Calculated properties

MoTiC [R3̄m, no. 166] / SevenNet-0 (machine-learned potential) / lowest ω_opt(Γ) (< 0 if imaginary) 68.45 cm^-1
MnInAlS4 [I-4] / r2SCAN meta-GGA / antiferromagnetic-to-paramagnetic transition temperature 6.1 K / mean-field ordering temperature 13 K / θCW -27 K
Tb₃SbO₇ [Cmcm, no. 63] / r²SCAN shifted to the HSE06 gap / long-wavelength limit of the optical refractive index n∞ 1.93 / electronic dielectric constant 3.74 / refractive index at a wavelength of 589 nm 1.96 / long-wavelength birefringence 0.010 / birefringence Δn at 589 nm 0.010 / Abbe value 45
Al₃In₃NP₅ [P3m1, no. 156] / HSE06 hybrid DFT / formation enthalpy -0.38 eV/atom
amorphous Si15Se85 / r²SCAN+rVV10 (remark: a learned potential made the glass) / mean Born effective charge of selenium -0.40 e / mean Born effective charge of silicon 2.28 e
UGaNaCl₆ [P3̄1c, no. 163] / r²SCAN+U / μ0M 0.086 T
YCd₄O₁₀B₃ [Cm, no. 8] / HSE06 hybrid DFT / calculated electronic band gap 3.75 eV
SrBiAlS4 [P21/m] / r²SCAN+rVV10 / volume 24.2 Å³/atom
AuGeAs [C2, no. 5] / r²SCAN shifted to the HSE06 gap / real part of the refractive index at 589 nm with the electric field 45° off the a axis 4.42 / refractive index n for 589 nm light polarised at 17° to the c axis 5.54 / b-axis refractive index at 589 nm 5.39
Cu₂Nd₂O₅ [Pbam, no. 55] / r²SCAN+U / elastic shear modulus 63 GPa / E-modulus 166 GPa
Ag₂Ti [P4/nmm, no. 129] / r2SCAN meta-GGA / mean Bader atomic volume of titanium 14.1 Å^3 / mean Bader atomic volume of silver 18.4 Å^3
PdRhZr₂ [Pmc2₁, no. 26] / r2SCAN meta-GGA / ρλ along the worst axis 21.0 ×10⁻¹⁶ Ω m²
FeLa₂GeO₆ [P1̄, no. 2] / r²SCAN+U and HSE06 / static dielectric constant 26.3
VHf₂C₂ [R3̄m, no. 166] / r2SCAN meta-GGA / density ρ 10.83 g/cm3 / mean nearest-neighbour distance 2.184 Å / a-axis length 3.184 Å / cell parameter along the c axis 22.63 Å / average distance from the Hf site to its 3 nearest neighbors 2.199 Å
Tutton salt Tl₂Mg(SO₄)₂·6H₂O / r²SCAN shifted to the HSE06 gap with spin–orbit coupling / long-wavelength limit of the optical refractive index n∞ 1.63 / electronic dielectric constant 2.65 / refractive index at a wavelength of 589 nm 1.65 / long-wavelength birefringence 0.012 / birefringence Δn at 589 nm 0.012 / Abbe value 45 [measured: refractive index = 1.59 (at 589 nm, greatest principal value), size of the birefringence = 0.0244 (monoclinic Tutton's salt, single crystal, at 589 nm)]
Cr₄ScC₄ [I4/m, no. 87] / r2SCAN meta-GGA / volume 10.3 Å³/atom
ScNa₃F₇ [Cm, no. 8] / r2SCAN meta-GGA / volume 12.8 Å³/atom
ReCs₂ClF₅ [I4mm, no. 107] / r2SCAN meta-GGA / formation enthalpy -2.58 eV/atom
Cu₂AgRu [P2/m, no. 10], +1.2% biaxial strain in the (001) plane / OFR2 / volume 13.6 Å³/atom
half-Heusler FeNbSb, Nb vacancy / r²SCAN with HSE06 band edges / ZPL for capture of a valence-band hole (initial charge state -2) 0.68 eV / Franck–Condon shift for hole capture at charge -2 0.08 eV / PL peak position for radiative hole capture by the -2 charge state 0.60 eV / PL band width W(300 K) for hole capture by the -2 state 0.15 eV
VO2F [Pnma], holes / r²SCAN with spin–orbit coupling / 900 K Seebeck coefficient when doped to 1e+18 carriers per cubic centimeter 817 uV/K / 900 K Seebeck coefficient when doped to 1e+19 carriers per cubic centimeter 618 uV/K / 900 K Seebeck coefficient when doped to 1e+20 carriers per cubic centimeter 420 uV/K / 900 K Seebeck coefficient when doped to 1e+21 carriers per cubic centimeter 223 uV/K
CsMgNpTe3 [Cmcm] / r²SCAN+rVV10 / energy of cohesion 3.82 eV/atom / density ρ 5.58 g/cm3 / E_form (SOC) -1.245 eV/atom
SnNi₆La₁₂ [Im3̄, no. 204] / r2SCAN meta-GGA / free-carrier plasma energy without interband screening 2.05 eV / lowest plasmon frequency 10.91 eV / −ε′/ε″ (633 nm) 0.21 / αs (opaque sample) 39 % / visible light transmittance of a 10 nm film 27 % / average interband ε₂ between 800 and 2500 nm 46
Ni₄HfSc [F4̄3m, no. 216] / r2SCAN meta-GGA / elastic shear modulus 86.3 GPa / E-modulus 222 GPa / negative ratio of transverse to axial strain 0.29 / density ρ 9.46 g/cm3 / bulk modulus 176 GPa / universal anisotropy index A^U 0.19